rubidium gold telluride (RbAuTe) (P63/mmc) was studied in r²SCAN+rVV10, harmonic, where its r²SCAN-calculated S_vib at 298 K equals 155.4 J/(mol K), its lowest phonon frequency at cell-doubling wave vectors from r2SCAN (negative values denote imaginary modes) equals 22 cm⁻¹, its maximum Γ-point phonon frequency ω_max (r²SCAN, no non-analytic term correction) equals 114 cm⁻¹, its mean phonon wavenumber at the r²SCAN level equals 80 cm⁻¹, its r2SCAN ZPE equals 14.8 meV per atom and its ω_upper/ω_lower of the lowest phonon gap (r2SCAN, 1 if none) equals 1.1.
NaBa3SbO6 (R-3c) was studied in r²SCAN, harmonic, where its r²SCAN-calculated S_vib at 298 K equals 284 J/(mol K), its lowest phonon frequency at cell-doubling wave vectors from r2SCAN (negative values denote imaginary modes) equals 60 cm⁻¹, its maximum Γ-point phonon frequency ω_max (r²SCAN, no non-analytic term correction) equals 609 cm⁻¹, its mean phonon wavenumber at the r²SCAN level equals 268 cm⁻¹, its r2SCAN ZPE equals 49.8 meV per atom and its frequency of the leading phonon instability in r²SCAN (negative, 0 if no mode is unstable) equals 0 cm⁻¹.
Within r²SCAN+rVV10, harmonic, ZnLi2GeTe4 (I-4) is found to have a r²SCAN-calculated S_vib at 298 K of 304.8 J/(mol K), a lowest phonon frequency at cell-doubling wave vectors from r2SCAN (negative values denote imaginary modes) of 29 cm⁻¹, a maximum Γ-point phonon frequency ω_max (r²SCAN, no non-analytic term correction) of 348 cm⁻¹, a mean phonon wavenumber at the r²SCAN level of 166 cm⁻¹, a r2SCAN ZPE of 30.9 meV per atom and an ω_upper/ω_lower of the lowest phonon gap (r2SCAN, 1 if none) of 1.09.
lithium calcium magnesium fluoride (Li8Ca3MgF16) (Pmm2) was studied in r²SCAN, harmonic, where its r²SCAN-calculated S_vib at 298 K equals 543 J/(mol K), its lowest phonon frequency at cell-doubling wave vectors from r2SCAN (negative values denote imaginary modes) equals 17 cm⁻¹, its maximum Γ-point phonon frequency ω_max (r²SCAN, no non-analytic term correction) equals 632 cm⁻¹, its mean phonon wavenumber at the r²SCAN level equals 311 cm⁻¹, its r2SCAN ZPE equals 57.9 meV per atom and its frequency of the leading phonon instability in r²SCAN (negative, 0 if no mode is unstable) equals 0 cm⁻¹.